Computed values

crystal  space group  functional  unit cell volume [Å³]  number of atoms in the cell
CSi2O6  C222  PBE  212.7  18